{"formula": "PdPt2", "sg": "P-3m1", "xc": "PET-OMat-S (machine-learned potential)", "unit-cell volume [Å³]": 46.38, "number of formula units Z": 1}
{"formula": "Sc3Ga2N5", "sg": "I4/mmm", "xc": "LDA", "unit-cell volume [Å³]": 206.8, "number of formula units Z": 2}
{"formula": "LiFe2Si", "sg": "Pmmn", "xc": "r²SCAN", "unit-cell volume (Z = 2) [Å³]": 93.44, "volume per atom [Å³]": 11.68}
{"formula": "NiCu2In4", "sg": "R-3m", "xc": "PET-MAD-S 1.6 (machine-learned potential)", "unit-cell volume (hexagonal axes) [Å³]": 403.0, "number of formula units Z": 3}
{"formula": "Nb4AuSiC2", "sg": "P-6m2", "xc": "r²SCAN", "unit-cell volume [Å³]": 116.0, "number of formula units Z": 1}
{"formula": "Ba5Nb2O9(O2)", "sg": "C2/c", "xc": "r²SCAN+rVV10", "unit-cell volume (72 atoms) [Å³]": 1147, "volume per atom [Å³]": 15.93}
{"formula": "BaSrCuO4", "sg": "I4mm", "xc": "r²SCAN", "unit-cell volume (14 atoms) [Å³]": 195.0, "volume per atom [Å³]": 13.93}
{"formula": "SnGeO4", "sg": "I4_1/a", "xc": "PET-MAD-S 1.6 (machine-learned potential)", "unit-cell volume [Å³]": 249.0, "number of formula units Z": 4}
{"formula": "PtAg", "sg": "P-6m2", "xc": "r²SCAN+rVV10", "unit-cell volume (2 atoms) [Å³]": 31.64}
{"formula": "TaMoC2", "sg": "P4/mmm", "xc": "PET-MAD-S 1.6 (machine-learned potential)", "unit-cell volume (Z = 1) [Å³]": 42.94}
{"formula": "BiAs2Te3", "sg": "P-3m1", "xc": "PBEsol+D3(BJ)", "unit-cell volume (12 atoms) [Å³]": 330.3}
{"formula": "Rb2PbSnGeSe4", "sg": "Cm", "xc": "GGA-PBEsol", "unit-cell volume [Å³]": 545.3, "number of atoms in the cell": 18, "volume per atom [Å³]": 30.29}
{"formula": "Li2BaAu3", "sg": "P6/mmm", "xc": "r²SCAN+rVV10", "unit-cell volume (6 atoms) [Å³]": 122.3}
{"formula": "Sc4In2GaN7", "sg": "R3m", "xc": "PET-MAD-S 1.6+D3(BJ) (machine-learned potential)", "unit-cell volume (hexagonal axes, 42 atoms) [Å³]": 471.2}
{"formula": "AuPCl4", "sg": "P2_1/c", "xc": "r²SCAN+rVV10", "unit-cell volume (Z = 4) [Å³]": 622.6, "volume per atom [Å³]": 25.94}
{"formula": "Cs2As3", "sg": "Fmmm", "xc": "r²SCAN", "unit-cell volume [Å³]": 1624, "number of atoms in the cell": 40}